Calculated properties

[r2SCAN] Ni2NbSn in Fm-3m: cell volume (Z = 4) = 232.5 Å³, volume per atom = 14.53 Å³
[r2SCAN+D3(BJ)-ATM] ZrP2O6F2 in P-3m1: cell volume = 151.3 Å³, number of formula units Z = 1
[PBE] hexagonal TiV₂CN₂ in P6̄m2, No. 187: cell volume (6 atoms) = 55.55 Å³
[CHGNet 0.3.0 (machine-learned potential)] tetragonal Cr₄MnFeB₄ in P4/m, No. 83: cell volume = 88.15 Å³, number of atoms in the cell = 10
[PET-OMAD-S (machine-learned potential)] ZrTiSi2 in Pmc21: cell volume = 128.1 Å³, number of atoms in the cell = 8, volume per atom = 16.02 Å³
[HSE06] tetragonal Ba₉SrTi₁₀O₃₀ in P4, No. 75: cell volume (50 atoms) = 640.0 Å³
[rev-vdW-DF2] wakefieldite (YVO₄): cell volume (24 atoms) = 320.9 Å³, volume per atom = 13.37 Å³
[r2SCAN+rVV10] orthorhombic NiAsP in Pmn2₁, No. 31: cell volume = 89.04 Å³, number of formula units Z = 2, volume per atom = 14.84 Å³